DFT results

## Mo5S13V2 [R3]
LDA results
unit cell volume (hexagonal axes): 1970 Å³
number of formula units Z: 6

## TiSi2O6 [C2]
GGA-PBE results
volume of the unit cell: 276.8 Å³
number of formula units Z: 2
volume per atom: 15.38 Å³

## As3Ga4In3P4 [R3m]
PET-OMat-S (machine-learned potential) results
volume of the conventional unit cell (hexagonal axes): 1030 Å³
number of formula units Z: 3
volume per atom: 24.52 Å³

## BiTaTe4 [Pmn2_1]
PET-MAD-S 1.6 (machine-learned potential) results
volume of the conventional unit cell: 408.9 Å³
number of formula units Z: 2
volume per atom: 34.07 Å³

## NbSi4TiZr2 [Pm]
PET-OMAD-S (machine-learned potential) results
unit cell volume: 256.8 Å³
number of atoms in the cell: 16

## LiO3Ru [Pmmm]
GGA-PBEsol results
volume of the unit cell (Z = 1): 55.91 Å³

## LiTlHPO3 [P31c]
r²SCAN+rVV10 results
cell volume V (Z = 2): 203.8 Å³

## C2SeTi4 [Cmcm]
r²SCAN results
conventional cell volume (28 atoms): 361.8 Å³
volume per atom: 12.92 Å³

## CMgSc2Sn [P4/mmm]
SevenNet-0 (machine-learned potential) results
unit cell volume: 90.95 Å³
number of formula units Z: 1

## Cu2MgSe2SiTe2 [C2]
r²SCAN results
unit cell volume: 395.9 Å³
number of atoms in the cell: 16
volume per atom: 24.74 Å³

## F7LiMgV [C2]
PBE+U results
unit cell volume: 467.6 Å³
number of formula units Z: 4
volume per atom: 11.69 Å³

## diamond cubic Si
PET-OMat-S (machine-learned potential) results
unit cell volume (8 atoms): 163.3 Å³
volume per atom: 20.42 Å³

## Al3LaSc2 [P4/mmm]
LDA results
unit cell volume: 123.4 Å³
number of atoms in the cell: 6
volume per atom: 20.56 Å³

## N5W3 [P4/nmm]
r²SCAN results
unit cell volume: 211.4 Å³
number of atoms in the cell: 16
volume per atom: 13.21 Å³

## Ca5Mg4Sr [P4/mmm]
r²SCAN results
unit cell volume: 349.6 Å³
number of formula units Z: 1
volume per atom: 34.96 Å³

## Cd3HgSe4 [I-42m]
WC results
cell volume: 452.9 Å³
number of formula units Z: 2
volume per atom: 28.31 Å³

## KLiHg2F8 [P-1]
r²SCAN results
conventional cell volume: 179.8 Å³
number of atoms in the cell: 12

## GaLi2Ni5 [I4/mmm]
GGA-PBE results
unit-cell volume: 179.8 Å³
number of formula units Z: 2

## Mg2STe [P1]
MS0 results
volume of the unit cell: 444.5 Å³
number of formula units Z: 4
volume per atom: 27.78 Å³

## Mg6MnVO8 [P4/mmm]
r²SCAN+U results
unit-cell volume (16 atoms): 154.6 Å³

## CaCdI4 [C2/m]
HSE06+D3 results
conventional cell volume: 476.5 Å³
number of formula units Z: 2

## V4AlMo3 [Fmmm]
r²SCAN results
volume of the conventional unit cell (32 atoms): 458.3 Å³

## BeO4Se [I-4]
r²SCAN+rVV10 results
unit cell volume (Z = 2): 149.4 Å³

## rhombohedral IKO3
HSE results
unit cell volume (hexagonal axes): 276.9 Å³
number of formula units Z: 3

## alumotantite (AlO4Ta)
HSE results
unit cell volume: 239.3 Å³
number of formula units Z: 4

## SrCaHg4 [Cm]
PET-OMAD-S (machine-learned potential) results
conventional cell volume: 310.0 Å³
number of formula units Z: 2

## Gd2O5Sr2 [P4/mmm]
r²SCAN results
unit cell volume: 157.1 Å³
number of atoms in the cell: 9

## BaBi4O12Rb3 [P4/mmm]
r²SCAN+rVV10 results
unit cell volume: 305.0 Å³
number of formula units Z: 1

## Hf3S [Cmcm]
r²SCAN results
unit cell volume (Z = 4): 299.8 Å³
volume per atom: 18.74 Å³

## Cd15Ge8P32PbSi8 [P2]
r²SCANh results
unit cell volume (64 atoms): 1404 Å³

## B4CrNb4Os [P4/m]
GGA-PBEsol results
conventional cell volume (Z = 1): 114.4 Å³

## F6NpTl2 [Cmcm]
r²SCAN results
cell volume V (Z = 4): 626.8 Å³